Simulation summary

Compound; Symmetry; measured; Functional; Isochoric heat capacity (50 K) [J/(mol K)]; Isochoric heat capacity (100 K) [J/(mol K)]; Isochoric heat capacity (200 K) [J/(mol K)]; Isochoric heat capacity (298 K) [J/(mol K)]; Isochoric heat capacity (600 K) [J/(mol K)]; Isochoric heat capacity (1000 K) [J/(mol K)]
VCuAgO4; I-4; -; r²SCAN; 38.5; 73.5; 114.1; 136.5; 161.7; 169.4
B3 beryllium sulfide (BeS); -; heat capacity 34 J/(mol K) (298 K); r²SCAN; 2.2; 10.6; 26.6; 36.0; 45.6; 48.2
Sc2GeO5; C2/c; -; r²SCAN; 13.6; 50.4; 112.0; 145.6; 182.4; 192.8
cubic Laves phase Fe2Y; -; -; r²SCAN; 19.8; 49.5; 66.9; 71.1; 73.8; 74.4